Calculated properties

1. Hg$_3$BeS$_4$ (I-42m), mobile electrons: r2SCAN+SOC (remark: The undoped crystal's own electrons and holes change the coefficient by 10 μV/K or more up to 10¹⁸ per cm³ at 900 K, and the second set's often at heavier doping and lower temperature too. Those values hang on the gap, and on giving electrons and holes the same relaxation time. r2SCAN usually makes a gap too narrow. HSE06 gives these bands a gap of 1.38 eV) maximum PF/τ at 300 K 1.3 ×10¹⁰ W/(m K² s), maximum PF/τ at 600 K 3.5 ×10¹⁰ W/(m K² s), maximum PF/τ at 900 K 6.5 ×10¹⁰ W/(m K² s)
2. Sr$_3$AuZn (Pmmn): r2SCAN meta-GGA principal EFG component V$_{zz}$ at the Zn site 2.84 ×10²¹ V/m², asymmetry parameter η of the Zn EFG tensor 0.59, size of the Zn NMR quadrupolar coupling C$_Q$ 8.39 MHz, highest Zn NQR frequency 2.37 MHz
3. Ca$_2$ScTaO$_6$ (P2$_1$/c): r2SCAN meta-GGA cohesion energy calculated with SO coupling 6.77 eV atom⁻¹
4. LuWO$_4$Cl (P-1), at 300 K: r2SCAN meta-GGA median phonon MFP for thermal transport 24 nm, median group velocity v$_g$ of the heat carriers 2.1 km/s, median τ$_{ph}$ (heat carriers) 9.4 ps
5. FrFe$_2$Se$_3$ (Cmcm): r2SCAN+rVV10 electron effective mass along [001] 3.6 mₑ, m$_e$* along b 5.7 mₑ, electron m* (∥ a) 6.7 mₑ
6. RhCu$_2$Zn$_4$ (Cmmm): r2SCAN meta-GGA free-carrier plasma energy without interband screening 5.53 eV, minimum unscreened plasma energy over polarizations 5.16 eV, energy of the lowest plasmon mode 13.72 eV, plasmonic quality factor −ε$_1$/ε$_2$ at 633 nm 0.82, solar-weighted absorptance of an optically thick sample 29 %, daylight transmittance of a 10 nm film 28 %
7. BaBi$_2$O$_4$ (C2/m), mobile electrons: r2SCAN+SOC maximum PF/τ at 300 K 10 ×10¹⁰ W/(m K² s), maximum PF/τ at 600 K 21 ×10¹⁰ W/(m K² s), maximum PF/τ at 900 K 29 ×10¹⁰ W/(m K² s)
8. Sc$_3$CuIn$_2$ (P4/mmm): r2SCAN meta-GGA number of 3d electrons per scandium atom in filled states 1.9, barycentre of the filled part of the Sc 3d band referenced to the Fermi energy -1.75 eV, number of 3d electrons per copper atom in filled states 9.7, barycentre of the filled part of the Cu 3d band referenced to the Fermi energy -3.40 eV, number of 5s electrons per indium atom in filled states 1.2, barycentre of the filled part of the In 5s band referenced to the Fermi energy -6.01 eV
9. a-Si$_{0.7}$Hf$_{0.3}$O$_2$/silicon stack: r2SCAN with hybrid band edges (remark: a learned potential made the glass; this method failed its lab check) electron tunneling barrier 2.41 eV, hole tunneling barrier 4.919 eV
10. scheelite lutetium niobate (I4$_1$/a), Mn substituting for Nb: HSE06 hybrid DFT transition level ε(−1/−2) measured from the VBM 2.62 eV, transition level ε(−1/−2) measured down from the CBM 2.73 eV, transition level ε(−2/−3) measured from the VBM 2.99 eV, transition level ε(−2/−3) measured down from the CBM 2.36 eV
11. Ti$_3$WAl$_2$ (P4/mmm): r2SCAN meta-GGA (remark: metallic, and in good metals electrons carry most of the heat) Pugh's ductility index (B/G) 2.03, longitudinal acoustic velocity 5.96 km/s, transverse sound velocity 3.25 km/s, average sound velocity 3.62 km/s, Θ$_D$ 427 K, minimum phonon thermal conductivity 1.1 W/(m K)
12. Sn$_4$GeS$_{10}$ (R-3m): r2SCAN+rVV10 atomic volume 29 Å3/atom